First-principles data

We ran r2SCAN meta-GGA on tantalum tungsten carbide (TaWC) (P3m1) and found that its unit cell volume is 39.27 Å³, its number of atoms in the cell is 3 and its volume per atom is 13.09 Å³.

When lanthanum bismuth iron oxide (LaBiFe2O6) (R3) is calculated with r2SCAN meta-GGA, the unit cell volume (hexagonal axes) is 367.5 Å³ and the number of formula units Z is 3.

We ran vdW-DF3-opt1 on Zr2AlC MAX phase (P63/mmc) and found that its unit cell volume (Z = 2) is 137.5 Å³.

When cobalt aluminum germanide (Co4Al3Ge) (Pmmm) is calculated with r2SCAN meta-GGA, the volume of the unit cell is 91.53 Å³ and the number of atoms in the cell is 8.

We ran r²SCAN+rVV10 on CaPdIn intermetallic (Pnma) and found that its cell volume V is 267.4 Å³, its number of atoms in the cell is 12 and its volume per atom is 22.28 Å³.

We ran vdW-DF3-opt1 on vacancy-ordered double perovskite Cs2PtCl6 (Fm-3m) and found that its cell volume V is 1010 Å³ and its number of atoms in the cell is 36.

We ran DFT-LDA on InAlSeTe2 (R3m) and found that its volume of the unit cell (hexagonal axes, Z = 3) is 393.1 Å³.

We ran MACE-MPA-0+D3(BJ) (machine-learned potential) on magnesium tin oxide (MgSnO2) (P4mm) and found that its cell volume is 68.53 Å³ and its number of atoms in the cell is 4.

When Ag9Cu (P4/m) is calculated with MEAM (force field), the volume of the unit cell (10 atoms) is 163.3 Å³.

We ran DFT (PBEsol) on lutetium copper oxide (Lu2Cu2O5) (C2/m) and found that its conventional cell volume (18 atoms) is 208.0 Å³ and its volume per atom is 11.55 Å³.

We ran r²SCAN+U on TiVMo2O6 (R3) and found that its unit cell volume (hexagonal axes) is 338.4 Å³ and its number of formula units Z is 3.

When barium molybdenum telluride (BaMo6Te8) (R-3) is calculated with r²SCAN+rVV10, the unit-cell volume (hexagonal axes) is 1181 Å³ and the number of formula units Z is 3.

When Na2Pt3Sb2O12 (P-1) is calculated with r²SCAN+rVV10, the unit-cell volume (Z = 2) is 469.7 Å³.

When SmCu4Ag (F-43m) is calculated with r2SCAN meta-GGA, the cell volume V is 363.6 Å³ and the number of atoms in the cell is 24.

When Al2NP (P3m1) is calculated with PET-OMat-S (machine-learned potential), the cell volume V is 60.95 Å³ and the number of atoms in the cell is 4.

We ran DFT (PBEsol) on ScAgSnS4 (Imma) and found that its cell volume (Z = 4) is 605.7 Å³.

We ran r²SCAN+U on barium titanium vanadium oxide (Ba2TiVO6) (I4/mmm) and found that its cell volume (Z = 2) is 252.4 Å³ and its volume per atom is 12.62 Å³.

When GeBrCl (Pmn21) is calculated with rev-vdW-DF2, the cell volume is 168.5 Å³, the number of formula units Z is 2 and the volume per atom is 28.09 Å³.

We ran r2SCAN meta-GGA on zinc-blende CdSe (F-43m) and found that its cell volume V is 230.7 Å³ and its number of atoms in the cell is 8.

When Na2Mn2O3F2 (C2/m) is calculated with PBE+U, the cell volume is 582.1 Å³ and the number of atoms in the cell is 36.

We ran r²SCAN+rVV10 on cesium rhodium selenide (Cs2RhSe2) (Immm) and found that its conventional cell volume is 315.3 Å³, its number of formula units Z is 2 and its volume per atom is 31.53 Å³.

We ran r²SCAN+U on Fe19Si12O48 (P-1) and found that its cell volume (79 atoms) is 870.6 Å³.

We ran r2SCAN meta-GGA on cadmium indium oxide (CdIn5O8) (F-43m) and found that its volume of the unit cell is 785.7 Å³, its number of atoms in the cell is 56 and its volume per atom is 14.03 Å³.

When magnesium telluride (MgTe2) (Pbca) is calculated with r²SCAN+rVV10, the unit cell volume (24 atoms) is 708.5 Å³.

When C6H3O4N2Cl (C2/c) is calculated with r²SCAN+rVV10, the conventional cell volume (64 atoms) is 723.2 Å³ and the volume per atom is 11.30 Å³.

We ran r2SCAN meta-GGA on Mg6Pt2Au (Immm) and found that its unit cell volume (Z = 2) is 372.6 Å³ and its volume per atom is 20.70 Å³.

When bismuth manganese titanium oxide (Bi2MnTiO6) (Pm) is calculated with r²SCAN+U, the volume of the conventional unit cell is 145.7 Å³ and the number of atoms in the cell is 10.

When cadmium molybdenum fluoride (CdMoF6) (R-3) is calculated with DFT (PBEsol), the volume of the unit cell (hexagonal axes, Z = 3) is 358.7 Å³.

We ran rVV10 on Ge2Ga2Te5 (P-3m1) and found that its unit cell volume (9 atoms) is 256.9 Å³.

When rubidium sodium copper oxide (Rb9NaCu2O6) (C2/m) is calculated with r2SCAN meta-GGA, the conventional cell volume is 858.2 Å³ and the number of formula units Z is 2.

When CaAu intermetallic (Pm-3m) is calculated with DFT (PBE), the unit-cell volume is 48.32 Å³ and the number of atoms in the cell is 2.

When Ba2ScO3F (P4/nmm) is calculated with DFT (PBEsol), the unit-cell volume is 228.8 Å³, the number of formula units Z is 2 and the volume per atom is 16.34 Å³.